DFT (LDA) gives CdHgS2 (space group P3m1) a unit cell volume (4 atoms) of 98.66 Å³.
WC predicts that bct Sn (space group I4/mmm) has a unit cell volume of 52.99 Å³ and a number of atoms in the cell of 2.
DFT (r2SCAN) gives YSc2In3N6 (space group C2/m) a volume of the unit cell of 302.7 Å³ and a number of atoms in the cell of 24.
DFT (PBEsol) predicts that MoIr2Co (space group Ama2) has a conventional cell volume (Z = 4) of 213.1 Å³.
DFT (r2SCAN) predicts that NbO2 (space group C2/m) has a volume of the conventional unit cell of 325.0 Å³ and a number of atoms in the cell of 24.
DFT (PBEsol) gives NaDySe2 (space group R-3m) a unit cell volume (hexagonal axes) of 298.8 Å³ and a number of atoms in the cell of 12.
AM05 gives Ba2BiTaO6 (space group Pmm2) a conventional cell volume of 177.8 Å³ and a number of atoms in the cell of 10.
DFT (PBEsol) predicts that AgSn (space group I4/m) has a unit cell volume (16 atoms) of 349.6 Å³ and a volume per atom of 21.85 Å³.
DFT (r2SCAN) gives LiPdGa2 (space group Fm-3m) a unit cell volume of 228.1 Å³ and a number of formula units Z of 4.
DFT (PBEsol) predicts that Sn2Pb3Se2Te3 (space group R3m) has a unit-cell volume (hexagonal axes, 30 atoms) of 912.4 Å³.
r2SCAN+U predicts that RaCuSi2O6 (space group I4/mmm) has a conventional cell volume of 574.8 Å³ and a number of atoms in the cell of 40.
DFT (r2SCAN) gives LiCuAl2Te4 (space group I-4) a cell volume V of 456.6 Å³ and a number of atoms in the cell of 16.
RPBE predicts that Pd (space group Fm-3m) has a unit cell volume (4 atoms) of 62.77 Å³.
PET-OMat (a learned potential that was trained on PBE), at its own relaxed structure and not DFT's gives YAg2 (space group I4/mmm) a unit cell volume (6 atoms) of 130.0 Å³ and a volume per atom of 21.66 Å³.
HSEsol gives carlinite (Tl2S) a conventional cell volume (hexagonal axes, 81 atoms) of 2321 Å³ and a volume per atom of 28.66 Å³.
r2SCAN+rVV10 gives Cs3Ag2BaCl9 (space group P-3m1) a volume of the unit cell of 462.4 Å³ and a number of atoms in the cell of 15.
r2SCAN+rVV10 gives C3H4CdIN3S (space group P21/c) a unit cell volume of 787.8 Å³, a number of atoms in the cell of 52 and a volume per atom of 15.15 Å³.
MACE-MPA-0 (machine-learned potential) predicts that Li2TlSb (space group Fm-3m) has a cell volume of 357.2 Å³ and a number of formula units Z of 4.
DFT (r2SCAN) predicts that cubic LaAlO3 (space group Pm-3m) has a cell volume V (5 atoms) of 54.25 Å³.
r2SCAN+rVV10 predicts that CuSn3O4 (space group Pmm2) has a unit cell volume of 134.4 Å³, a number of formula units Z of 1 and a volume per atom of 16.80 Å³.
DFT (r2SCAN) gives In2Al2P3Sb (space group Cm) a cell volume V (16 atoms) of 400.1 Å³.
DFT (PBE) gives Ge2Sc3SbSe4Te4 (space group C222) a unit-cell volume (Z = 2) of 777.0 Å³ and a volume per atom of 27.75 Å³.
DFT (r2SCAN) predicts that TmPtScO5 (space group Cm) has a volume of the unit cell (Z = 16) of 1518 Å³.
DFT (PBEsol) predicts that Si3GeSn2 (space group Imm2) has a unit cell volume of 297.0 Å³, a number of atoms in the cell of 12 and a volume per atom of 24.75 Å³.
DFT (PBEsol) gives Sr2Si (space group Pnma) a unit-cell volume (12 atoms) of 383.7 Å³.
hybrid DFT (HSE06) gives Ba3ZrO5 (space group Immm) a volume of the unit cell (18 atoms) of 323.5 Å³.
MACE-MPA-0 (machine-learned potential) gives CrTi3C2N2 (space group P3m1) a volume of the unit cell of 77.94 Å³, a number of formula units Z of 1 and a volume per atom of 9.742 Å³.
DFT (r2SCAN) gives Ga4N2PSb (space group Amm2) a unit cell volume (Z = 2) of 275.5 Å³.
PET-OMat-S (machine-learned potential) predicts that Ca2Mg3Cu2 (space group C2/m) has a volume of the conventional unit cell of 321.2 Å³ and a number of formula units Z of 2.
PET-OMAD-S (machine-learned potential) gives rock-salt CdTe (space group Fm-3m) a volume of the unit cell (Z = 4) of 215.3 Å³ and a volume per atom of 26.92 Å³.
DFT (r2SCAN) predicts that Mn3GeC (space group I4/mcm) has a volume of the conventional unit cell of 232.6 Å³ and a number of atoms in the cell of 20.
SevenNet-l3i5+D3(BJ) (machine-learned potential) predicts that Si20H46N2O2Zn2 (space group P-1) (remark: doubtful: it relaxed to a cell whose proportions differ from the given one's by over 8%) has a conventional cell volume (72 atoms) of 912.7 Å³.